Simulation summary

Formula & Theory & Remark & Result \\
\hline
melt-quenched amorphous 73.4HfO2-13.3Al2O3-8.2Sc2O3-5.1Ta2O5 (mol%) & r²SCAN with HSE06's shift & a learned potential made the glass & calculated Tauc bandgap E_g 5.184 eV; index of refraction at 633 nm 2.051 \\
melt-quenched amorphous Sb38Ge29Se33 & r²SCAN with HSE06's shift & a learned potential made the glass; this method failed a lab check: Tauc gap, between like materials & calculated Tauc bandgap E_g 0.525 eV \\
melt-quenched amorphous 72.6HfO2-27.4Al2O3 (mol%) & r²SCAN with HSE06's shift & a learned potential made the glass & calculated Tauc bandgap E_g 5.743 eV; index of refraction at 633 nm 1.951 \\
melt-quenched amorphous 70.4Ta2O5-14.8La2O3-14.8TiO2 (mol%) & r²SCAN with HSE06's shift & a learned potential made the glass & calculated Tauc bandgap E_g 4.608 eV; index of refraction at 633 nm 2.078 \\
melt-quenched amorphous 88.3HfO2-6.4Ta2O5-5.3SiO2 (mol%) & r²SCAN with HSE06's shift & a learned potential made the glass & calculated Tauc bandgap E_g 5.285 eV; index of refraction at 633 nm 2.067 \\
melt-quenched amorphous Ge35Sn12S53 & r²SCAN with HSE06's shift & a learned potential made the glass; this method failed a lab check: Tauc gap, between like materials & calculated Tauc bandgap E_g 1.178 eV \\
melt-quenched amorphous 63HfO2-37ZrO2 (mol%) & r²SCAN with HSE06's shift & a learned potential made the glass & calculated Tauc bandgap E_g 5.212 eV; index of refraction at 633 nm 2.135 \\
amorphous Ge24Se63S7Te6 & r²SCAN with HSE06's shift & a learned potential made the glass; this method failed a lab check: Tauc gap, between like materials & calculated Tauc bandgap E_g 1.622 eV \\
melt-quenched amorphous 58Al2O3-42Sc2O3 (mol%) & r²SCAN with HSE06's shift & a learned potential made the glass & calculated Tauc bandgap E_g 5.773 eV; index of refraction at 633 nm 1.868 \\
amorphous Hf68Ti17Si15 oxide & r²SCAN with HSE06's shift & a learned potential made the glass & calculated Tauc bandgap E_g 4.393 eV; index of refraction at 633 nm 2.059 \\
melt-quenched amorphous 52.9B2O3-31.9SiO2-15.1Al2O3 (mol%) & r²SCAN with HSE06's shift & a learned potential made the glass & calculated Tauc bandgap E_g 7.463 eV; index of refraction at 633 nm 1.490 \\
melt-quenched amorphous Zr0.91Al0.09O1.35N0.403 & r²SCAN with HSE06's shift & a learned potential made the glass & calculated Tauc bandgap E_g 3.610 eV; index of refraction at 633 nm 2.360 \\
amorphous Si56Ca44 oxynitride with 37% N & r²SCAN with HSE06's shift & a learned potential made the glass & calculated Tauc bandgap E_g 4.998 eV; index of refraction at 633 nm 1.806 \\
melt-quenched amorphous 61Al2O3-20Ta2O5-19La2O3 (mol%) & r²SCAN with HSE06's shift & a learned potential made the glass & calculated Tauc bandgap E_g 5.39 eV; index of refraction at 633 nm 1.855 \\
melt-quenched amorphous Ge38As23Te39 & r²SCAN with HSE06's shift & a learned potential made the glass; this method failed a lab check: Tauc gap, between like materials & calculated Tauc bandgap E_g 0.457 eV \\
melt-quenched amorphous Ge26Se61S13 & r²SCAN with HSE06's shift & a learned potential made the glass; this method failed a lab check: Tauc gap, between like materials & calculated Tauc bandgap E_g 1.882 eV \\